{"compound": "AuZn-based alloy with site fractions of 5/10 Ni on the Au sublattice and 5/10 Sb on the Zn sublattice", "method": "DFT (r2SCAN)", "remark": "it fails the test of stability", "relative formation volume [%]": -4.56, "formation enthalpy [eV/atom]": -0.0927, "energy relative to the lowest-energy decomposition products [eV/atom]": 0.1451}
{"compound": "Pt₅YCa₄", "space_group": "P4/mmm, no. 123", "method": "DFT (r2SCAN)", "E_hull [meV atom⁻¹]": 33, "cohesive energy E_c [eV atom⁻¹]": 5.10, "DOS at the Fermi level [per eV per atom]": 0.21, "γ_band [mJ/(mol K²)]": 5.0, "crystallographic density D_x [g cm⁻³]": 9.70, "formation enthalpy with spin-orbit coupling [eV atom⁻¹]": -0.954}
{"compound": "Zn₂PtMn", "space_group": "I4/mmm, no. 139", "method": "DFT (r2SCAN)", "E_hull [meV atom⁻¹]": 0.0, "cohesive energy E_c [eV atom⁻¹]": 3.46, "DOS at the Fermi level [per eV per atom]": 0.25, "γ_band [mJ/(mol K²)]": 2.32, "crystallographic density D_x [g cm⁻³]": 11.14, "formation enthalpy with spin-orbit coupling [eV atom⁻¹]": -0.486}
{"compound": "SnSbSe glass (atomic ratio Sn:Sb:Se = 6:59:35)", "method": "r2SCAN+rVV10", "remark": "a learned potential made the glass", "S_vib(300 K) [k_B per atom]": 5.62, "phonon zero-point energy [meV atom⁻¹]": 19.7}
{"compound": "V₂Ta₂Si₄As₃P", "space_group": "I4mm, no. 107", "method": "PBEsol+DMFT", "Sommerfeld coefficient [mJ/(mol K²)]": 8.20}
{"compound": "V12Ga3Si", "space_group": "Pmmm", "method": "DFT (r2SCAN)", "E_hull [meV atom⁻¹]": 31, "cohesive energy E_c [eV atom⁻¹]": 4.63, "DOS at the Fermi level [per eV per atom]": 1.19, "γ_band [mJ/(mol K²)]": 44.6, "crystallographic density D_x [g cm⁻³]": 6.55}
{"compound": "LiSbS₂", "space_group": "C2/c, no. 15", "method": "DFT (r2SCAN)", "vibrational entropy at 50 K [J/(mol K)]": 20.8, "vibrational entropy at 100 K [J/(mol K)]": 54.4, "vibrational entropy at 200 K [J/(mol K)]": 107.2, "vibrational entropy at 298 K [J/(mol K)]": 143.6, "vibrational entropy at 600 K [J/(mol K)]": 210.8, "vibrational entropy at 1000 K [J/(mol K)]": 261.2}
{"compound": "Ag₂F₅", "space_group": "C2/m, no. 12", "method": "DFT (r2SCAN)", "vibrational entropy at 50 K [J/(mol K)]": 25.9, "vibrational entropy at 100 K [J/(mol K)]": 70.7, "vibrational entropy at 200 K [J/(mol K)]": 147.7, "vibrational entropy at 298 K [J/(mol K)]": 205.1, "vibrational entropy at 600 K [J/(mol K)]": 317.8, "vibrational entropy at 1000 K [J/(mol K)]": 404.6}
{"compound": "Ga₅ZnCo₂", "space_group": "P4₂/m, no. 84", "method": "DFT (r2SCAN)", "E_hull [meV atom⁻¹]": 0.0, "cohesive energy E_c [eV atom⁻¹]": 3.33, "DOS at the Fermi level [per eV per atom]": 0.21, "γ_band [mJ/(mol K²)]": 3.92, "crystallographic density D_x [g cm⁻³]": 7.26}
{"compound": "MoZnAlB glass (atomic ratio Mo:Zn:Al:B = 44:18:12:26)", "method": "DFT (r2SCAN)", "remark": "a learned potential made the glass", "DOS at the Fermi level [per eV per atom]": 0.45, "γ_band [×10⁻⁴ k_B/K per atom]": 1.3}
{"compound": "ZrCrS₂Br₂", "space_group": "Pmm2, no. 25", "method": "r2SCAN+rVV10", "E_hull [meV atom⁻¹]": 45, "cohesive energy E_c [eV atom⁻¹]": 4.53, "DOS at the Fermi level [per eV per atom]": 0.30, "γ_band [mJ/(mol K²)]": 4.26, "crystallographic density D_x [g cm⁻³]": 4.35}
{"compound": "CoScBC", "space_group": "P4/nmm, no. 129", "method": "DFT (r2SCAN)", "E_hull [meV atom⁻¹]": 35, "cohesive energy E_c [eV atom⁻¹]": 6.13, "DOS at the Fermi level [per eV per atom]": 0.43, "γ_band [mJ/(mol K²)]": 4.04, "crystallographic density D_x [g cm⁻³]": 4.91}
{"compound": "SrPd2In3", "space_group": "Cmcm", "method": "DFT (r2SCAN)", "E_hull [meV atom⁻¹]": 48, "cohesive energy E_c [eV atom⁻¹]": 3.48, "DOS at the Fermi level [per eV per atom]": 0.43, "γ_band [mJ/(mol K²)]": 6.12, "crystallographic density D_x [g cm⁻³]": 7.78}
{"compound": "SnTi₂Hf", "space_group": "Cmcm, no. 63", "method": "DFT (r2SCAN)", "E_hull [meV atom⁻¹]": 11, "cohesive energy E_c [eV atom⁻¹]": 5.07, "DOS at the Fermi level [per eV per atom]": 0.51, "γ_band [mJ/(mol K²)]": 4.84, "crystallographic density D_x [g cm⁻³]": 8.26, "formation enthalpy with spin-orbit coupling [eV atom⁻¹]": -0.325}
{"compound": "LaAlO₃ (lanthanum aluminium oxide)", "space_group": "P2₁/m, no. 11", "method": "DFT (r2SCAN)", "lowest ω_opt(Γ) (< 0 if imaginary) [cm-1]": 97.48, "average linear thermal expansion coefficient at 300 K [ppm/°C]": 6.434, "heat-capacity-weighted average of the mode Grüneisen parameters at 300 K": 1.060, "constant-pressure heat capacity (Cp) at 300 K [J/(mol K)]": 94.10, "absolute entropy at 298.15 K [J/(mol K)]": 94.10, "experiment": "La2Al2O6 (R-3c): heat capacity 185.29 J/(mol K) (298 K); LaAlO3 (phase not stated): linear thermal expansion coefficient 10 10⁻⁶/K (indicative value)"}
{"compound": "YbHCl", "space_group": "P4/nmm, no. 129", "method": "DFT (r2SCAN)", "vibrational entropy at 50 K [J/(mol K)]": 11.1, "vibrational entropy at 100 K [J/(mol K)]": 31.2, "vibrational entropy at 200 K [J/(mol K)]": 60.9, "vibrational entropy at 298 K [J/(mol K)]": 80.7, "vibrational entropy at 600 K [J/(mol K)]": 122.4, "vibrational entropy at 1000 K [J/(mol K)]": 157.5}
{"compound": "AlAs", "space_group": "P42/mnm", "method": "PET-OMAD-S (machine-learned potential)", "lowest ω_opt(Γ) (< 0 if imaginary) [cm-1]": 30.60, "average linear thermal expansion coefficient at 300 K [ppm/°C]": 3.331, "heat-capacity-weighted average of the mode Grüneisen parameters at 300 K": 0.396, "constant-pressure heat capacity (Cp) at 300 K [J/(mol K)]": 44.46, "absolute entropy at 298.15 K [J/(mol K)]": 57.72, "experiment": "AlAs (F-43m): Grüneisen parameter 0.66 (high-temperature value, thermal expansion), heat capacity 46.8 J/(mol K) (300 K, listed as cv); AlAs (cubic, F-43m): standard entropy 60.2 J/(mol K) (298 K); AlAs (sphalerite, F-43m): linear thermal expansion coefficient 5.2 10⁻⁶/K (300 to 1100 K, mean, from lattice parameter data)"}
{"compound": "In₂AgBaGe", "space_group": "I4mm, no. 107", "method": "DFT (r2SCAN)", "E_hull [meV atom⁻¹]": 0.0, "cohesive energy E_c [eV atom⁻¹]": 3.18, "DOS at the Fermi level [per eV per atom]": 0.21, "γ_band [mJ/(mol K²)]": 2.55, "crystallographic density D_x [g cm⁻³]": 6.91}
{"compound": "Sn₂PTe", "space_group": "R-3m, no. 166", "method": "r2SCAN+rVV10", "E_hull [meV atom⁻¹]": 64, "cohesive energy E_c [eV atom⁻¹]": 3.36, "DOS at the Fermi level [per eV per atom]": 0.50, "γ_band [mJ/(mol K²)]": 4.72, "crystallographic density D_x [g cm⁻³]": 6.37, "formation enthalpy with spin-orbit coupling [eV atom⁻¹]": -0.101}
{"compound": "delafossite AgLuO₂", "space_group": "R-3m, no. 166", "method": "DFT (r2SCAN)", "C_V at 50 K [J/(mol K)]": 27.2, "C_V at 100 K [J/(mol K)]": 45.6, "C_V at 200 K [J/(mol K)]": 70.4, "C_V at 298 K [J/(mol K)]": 83.2, "C_V at 600 K [J/(mol K)]": 94.8, "C_V at 1000 K [J/(mol K)]": 98.0}
{"compound": "VSiSe", "space_group": "P4/nmm", "method": "PBEsol+DMFT", "Sommerfeld coefficient [mJ/(mol K²)]": 5.154}
{"compound": "TaVWSi6", "space_group": "Fmm2", "system": "(010) surface, 4.0 Å film", "method": "PBEsol+DMFT", "Sommerfeld coefficient [mJ/(mol K²)]": 28.431}
{"compound": "AlZr₂B₆", "space_group": "R-3m, no. 166", "method": "DFT-PBEsol", "average linear thermal expansion coefficient at 300 K [ppm/°C]": 6.180, "heat-capacity-weighted average of the mode Grüneisen parameters at 300 K": 1.514, "constant-pressure heat capacity (Cp) at 300 K [J/(mol K)]": 146.70, "absolute entropy at 298.15 K [J/(mol K)]": 112.23}
{"compound": "Bi₂CaO₆", "space_group": "P-31m, no. 162", "method": "DFT (r2SCAN)", "lowest ω_opt(Γ) (< 0 if imaginary) [cm-1]": 73.99, "average linear thermal expansion coefficient at 300 K [ppm/°C]": 7.759, "heat-capacity-weighted average of the mode Grüneisen parameters at 300 K": 0.848, "constant-pressure heat capacity (Cp) at 300 K [J/(mol K)]": 179.46, "absolute entropy at 298.15 K [J/(mol K)]": 196.83}
{"compound": "Cu₆Sn₅ with zinc occupying 2 out of 12 copper sites", "method": "DFT (r2SCAN)", "relative formation volume [%]": -4.74, "formation enthalpy [eV/atom]": -0.0251, "energy relative to the lowest-energy decomposition products [eV/atom]": 0.0345}
{"compound": "IrSb2", "space_group": "Pa-3", "method": "r2SCAN, harmonic, at constant volume", "C_V(298 K) from r2SCAN harmonic phonons [J/(mol K)]": 72.3}
{"compound": "SrCa₂O₃", "space_group": "P-3m1, no. 164", "method": "DFT-PBEsol", "constant-pressure heat capacity (Cp) at 300 K [J/(mol K)]": 132.18, "absolute entropy at 298.15 K [J/(mol K)]": 136.44, "polarization-averaged long-wavelength refractive index": 1.971, "birefringence n_∥ − n_⊥ relative to the optic axis": 0.002}
{"compound": "Zn₁₉.₆In₁₁.₁Si₆.₄Ga₅.₅O₅₇.₄ glass", "method": "r2SCAN+rVV10", "remark": "a learned potential made the glass", "S_vib(300 K) [k_B per atom]": 2.53, "phonon zero-point energy [meV atom⁻¹]": 68.8}
{"compound": "NiCoLaAs₂", "space_group": "I-4m2, no. 119", "method": "r2SCAN, quasi-harmonic to first order, at constant pressure, with the electrons' part, if any", "heat capacity at constant pressure at 300 K (r2SCAN) [J/(mol K)]": 121.5}
{"compound": "Rh₃TaZr₂", "space_group": "Immm, no. 71", "method": "DFT (r2SCAN)", "E_hull [meV atom⁻¹]": 12, "cohesive energy E_c [eV atom⁻¹]": 6.70, "DOS at the Fermi level [per eV per atom]": 0.41, "γ_band [mJ/(mol K²)]": 5.82, "crystallographic density D_x [g cm⁻³]": 10.58, "formation enthalpy with spin-orbit coupling [eV atom⁻¹]": -0.759}
{"compound": "TiWTa₂C₄", "space_group": "I-4m2, no. 119", "system": "(100) surface, 4.4 Å thick", "method": "PBEsol+DMFT", "Sommerfeld coefficient [mJ/(mol K²)]": 6.808}
{"compound": "SeBr₂Cl₃F₆", "space_group": "C2/m, no. 12", "method": "r2SCAN+rVV10", "E_hull [meV atom⁻¹]": 106, "cohesive energy E_c [eV atom⁻¹]": 2.25, "DOS at the Fermi level [per eV per atom]": 0.11, "γ_band [mJ/(mol K²)]": 3.1, "crystallographic density D_x [g cm⁻³]": 2.85}